r²SCAN gives titanium at an interstitial site in amorphous Al$_{50}$N$_{50}$ (site-averaged, E$_{F}$ at the VBM, referenced to ω-Ti) (remark: the same calculation in HSE06 failed its lab check in oxides; a learned potential made the glass) a formation energy (charge +3) of -1.96 eV, a formation energy (charge +2) of -1.10 eV, a formation energy (charge +1) of 0.59 eV and a formation energy (charge 0) of 2.69 eV. r²SCAN gives oxygen-site hydrogen in amorphous O$_{60}$Ga$_{40}$ (mean of the individual site values, E$_{F}$ at the valence band top, Δμ = 0 relative to the H$_{2}$ and O$_{2}$ molecules) (remark: the same calculation in HSE06 failed its lab check; a learned potential made the glass) a formation energy (charge +1) of 1.64 eV, a formation energy (charge 0) of 5.26 eV and a formation energy (charge -1) of 7.49 eV. r²SCAN predicts that zirconium-site cerium in amorphous O$_{66.67}$Zr$_{33.33}$ (site average, E$_{F}$ − E$_{V}$ = 0, elemental references: fcc Ce, omega-phase Zr) (remark: the same calculation in HSE06 failed its lab check; a learned potential made the glass) has a formation energy (charge +1) of 0.49 eV, a formation energy (charge 0) of 0.63 eV and a formation energy (charge -1) of 3.31 eV. r²SCAN predicts that tantalum-site tin in amorphous O$_{71.43}$Ta$_{28.57}$ (mean over sites, Fermi level at the valence band's top, against grey Sn and bcc Ta) (remark: the same calculation in HSE06 failed its lab check; a learned potential made the glass) has a formation energy (charge 0) of 6.82 eV, a formation energy (charge -1) of 7.24 eV, a formation energy (charge -2) of 11.10 eV and a formation energy (charge -3) of 13.55 eV. RPA+ on HSE06's orbitals predicts that a neutral Cl vacancy in RbCl (rock-salt, charge 0, unpaired electrons: 1) (remark: this method missed its lab check) has a formation energy (against half a free Cl2 molecule) of 4.89 eV. HSE06 predicts that an oxygen interstitial in amorphous O$_{66.67}$Hf$_{16.67}$Si$_{16.67}$ (mean across sites, Fermi energy at the valence band edge, with molecular O$_{2}$ as the reference state) (remark: this method failed its lab check; a learned potential made the glass) has a formation energy (charge +1) of -0.25 eV, a formation energy (charge 0) of 0.87 eV, a formation energy (charge -1) of 3.14 eV and a formation energy (charge -2) of 5.20 eV. r²SCAN predicts that silicon-site magnesium in amorphous N$_{57.14}$Si$_{42.86}$ (average over sites, Fermi level at the valence band maximum, relative to hcp Mg and Si) (remark: the same calculation in HSE06 failed its lab check in oxides; a learned potential made the glass) has a formation energy (charge -1) of 2.71 eV and a formation energy (charge -2) of 3.30 eV. r²SCAN gives a neutral oxygen monovacancy in barium oxide (rock-salt, q=0) (remark: this method missed its lab check) a formation energy (against half a free O2 molecule) of 6.42 eV.